Simulation summary

Q: What does r2SCAN give for Ti11Ba4O26 in P1 (remark: signs depend on the cell's orientation)?
A: The Pockels coefficient r31 is 2.50 pm/V, the Pockels coefficient r22 is 1.81 pm/V, the Pockels coefficient r32 is 1.60 pm/V, the Pockels coefficient r42 is -1.50 pm/V, the Pockels coefficient r53 is 0.88 pm/V and the Pockels coefficient r51 is -0.65 pm/V.

Q: What does r2SCAN-L give for GaPdY in P-62m (under biaxial strain of -0.8% in the (0001) plane)?
A: The average in-plane stress (tensile positive) is -1.253 GPa.

Task: estimate the r2SCAN+rVV10 shifted to the HSE06 gap result for C13H9CoNO5 in C2/c.
Answer: refractive index n_c at 589 nm 1.73, refractive index along the b axis at 589 nm 1.76 and refractive index along a* (λ = 589 nm) 1.86

Task: estimate the r2SCAN+rVV10 result for NpBa2Cs3Se6 in C2/m.
Answer: barium electric field gradient (V_zz) 5.96 ×10²¹ V/m², EFG asymmetry parameter η at the Ba site 0.20, absolute value of eQV_zz/h at the barium nucleus 34.0 MHz and frequency of the uppermost Ba NQR line 17.1 MHz